Calculated properties

## wurtz-stannite Cu2CdSiS4, point defect In_Cd, in the growth that favours it most
r2SCAN with HSE06 band edges results
defect formation energy ΔHD,q (q = +1, EF = EV): -0.66 eV
defect formation energy ΔHD,q (q = -1, EF = EV): 2.73 eV

## K3I2Br [P-3m1]
hybrid DFT (HSE06) results
theoretical E_gap: 4.9 eV